First-principles data

r2SCAN predicts that L12 ZrPt3 (space group Pm-3m) has a cell volume V (Z = 1) of 65.04 Å³. rVV10 gives HfNb2Se6 (space group P-31m) a unit cell volume (Z = 1) of 212.1 Å³. PBEsol predicts that AgLiMnS2 (space group I-4m2, No. 119) (remark: not the ground state) has a cell volume V (10 atoms) of 169.0 Å³ and a volume per atom of 16.90 Å³. PBEsol predicts that ZrNb2AlC2 (space group P63/mmc, No. 194) has a volume of the unit cell of 166.0 Å³ and a number of formula units Z of 2.